Calculated properties

We ran r2SCAN+rVV10 on C16H16FNO3 (P2_1) and found that its effective electron mass at 4° to the a direction is 5.6 mₑ and its electron mass 4° off the ab-plane normal is 48 mₑ. We ran r2SCAN+rVV10 on TlBaNpS4 (I4mm) and found that its m_e* (∥ ab) is 3.5 mₑ and its electron effective mass along c is 18 mₑ. We ran r²SCAN on Rb3ErNb2O8 (P-3m1) and found that its m_e* (∥ ab) is 0.91 mₑ and its electron effective mass along c is 2.1 mₑ. When CrMoO4 (I41md) is calculated with r2SCAN+U, the m_e* (∥ ab) is 2.0 mₑ and the electron effective mass along c is 2.5 mₑ. When Rb2Mn3O4 (C2/c) is calculated with r2SCAN+U, the conduction-band effective mass at 16° from [10−1] is 0.40 mₑ, the electron effective mass along the b axis is 0.42 mₑ and the conduction-band effective mass at 33° from [101] is 0.43 mₑ. We ran r2SCAN+rVV10 on ordered Sr0.75Ca0.25Te (Cmmm) and found that its electron effective mass along the b axis is 0.36 mₑ, its effective electron mass in the a direction is 0.38 mₑ and its electron effective mass along c is 0.38 mₑ. We ran r2SCAN+rVV10 on NaGeAsSe3 (P2_1/m) and found that its electron effective mass along the b axis is 0.13 mₑ, its electron effective mass m_e* at 15° from c is 0.21 mₑ and its electron effective mass at 15° from the normal to the bc plane is 1.1 mₑ. We ran r²SCAN on Fr2NbF6 (C2/m) and found that its electron effective mass at 2° from the normal to the bc plane is 30 mₑ. When PbIrCl6 (P-1) is calculated with r2SCAN+rVV10, the m_e* at 2° from b is 6.3 mₑ and the conduction-band effective mass at 4° from [10−1] is 29 mₑ. When CsK2Yb(PO4)2 (P-3m1) is calculated with r²SCAN, the m_e* (∥ ab) is 19 mₑ. When LaMnGaO5 (Pbam) is calculated with r2SCAN+U, the electron effective mass along the b axis is 2.6 mₑ, the electron effective mass along c is 4.7 mₑ and the effective electron mass in the a direction is 4.8 mₑ. When NiPu2O8 (C2/m) is calculated with r²SCAN, the electron effective mass along the b axis is 1.6 mₑ, the conduction-band effective mass at 8° from [101] is 1.8 mₑ and the conduction-band effective mass at 25° from [10−1] is 3.3 mₑ. When K2Tl3AgBr6 (C2/m) is calculated with r2SCAN+rVV10, the effective electron mass at 4° to the a direction is 0.34 mₑ, the electron effective mass along the b axis is 0.35 mₑ and the electron mass 4° off the ab-plane normal is 0.48 mₑ. When ScThI6 (P-31m) is calculated with r2SCAN+rVV10, the m_e* (∥ ab) is 9.7 mₑ and the electron effective mass along c is 0.66 mₑ. When C18H16N2O2 (P-1) is calculated with r2SCAN+rVV10, the electron effective mass m_e* at 17° from c is 11 mₑ, the electron effective mass at 18° from the normal to the bc plane is 24 mₑ and the effective mass of electrons (6° from the normal to the a–c plane) is 42 mₑ. We ran r²SCAN on CaGe7N10 (Pc) and found that its m_e* along [101] is 0.28 mₑ, its conduction-band effective mass at 20° from [10−1] is 0.30 mₑ and its electron effective mass along the b axis is 0.32 mₑ. We ran r2SCAN+rVV10 on C22H27Cl2NPb (C2) and found that its electron effective mass m_e* at 13° from c is 3.3 mₑ, its electron effective mass at 13° from the normal to the bc plane is 3.7 mₑ and its electron effective mass along the b axis is 3.9 mₑ. We ran r2SCAN+rVV10 on CsLiZrCl6 (P-31c) and found that its m_e* (∥ ab) is 23 mₑ and its electron effective mass along c is 19 mₑ. When BaSnGeO5 (C2/c) is calculated with r²SCAN, the effective electron mass at 2° to the a direction is 0.39 mₑ and the electron mass transverse to that direction is 0.35 mₑ. We ran r2SCAN+rVV10 on Ra3P2S8 (P-3m1) and found that its m_e* (∥ ab) is 0.43 mₑ and its electron effective mass along c is 0.72 mₑ. When Mg30NiNbO32 (P4/mmm) is calculated with r2SCAN+U, the electron effective mass along c is 38 mₑ. When BaSr2MgBr8 (P2/m) is calculated with r2SCAN+rVV10, the electron effective mass along the b axis is 0.41 mₑ, the effective electron mass in the a direction is 0.47 mₑ and the electron effective mass along c is 0.50 mₑ. When Mg2CoNb2O8 (C2/c) is calculated with r2SCAN+U, the electron mass 32° off the ab-plane normal is 2.4 mₑ, the conduction-band effective mass at 17° from [10−1] is 3.5 mₑ and the electron effective mass along the b axis is 11 mₑ. We ran r2SCAN+rVV10 on Cs3Ho2ScTe6 (C2/m) and found that its effective electron mass in the a direction is 0.46 mₑ, its electron effective mass along the b axis is 0.47 mₑ and its effective electron mass along c* is 0.70 mₑ.